DFT results

| Compound | Space group | Method | Formation enthalpy [eV per atom] |
|---|---|---|---|
| BiSe2 | C2/m | r²SCAN+rVV10 | -0.33 |
| RbBrF | I4/mmm | PET-MAD-S 1.6+D3(BJ) (machine-learned potential) | -2.11 |
| Ti3HfCN3 | Pm-3m | r2SCAN | -1.71 |
| 1T-chromium ditelluride | P-3m1 | r²SCAN+rVV10 | -0.36 |
| SnSc3Na3O8 | R-3m | r2SCAN | -2.84 |
| ZrSr2O3F2 | P4/nmm | r2SCAN | -3.73 |
| YAsP4 | P21/m | r2SCAN | -0.63 |
| yttrium oxysulfate (Y2O2(SO4)) | C2/c | r2SCAN | -2.95 |